Calculated properties

Within r2SCAN, monoclinic La5AlSi2O13 (Pm, monoclinic) is found to have an ion-clamped dielectric constant (r²SCAN) of 3.69.
Within r2SCAN+SOC, CB electrons in monoclinic barium peroxide (BaO2) (C2/c, monoclinic) is found to have a peak relaxation-time-normalized power factor at 300 K of 9.7 ×10¹⁰ W/(m K² s), a peak relaxation-time-normalized power factor at 600 K of 31 ×10¹⁰ W/(m K² s) and a peak relaxation-time-normalized power factor at 900 K of 53 ×10¹⁰ W/(m K² s).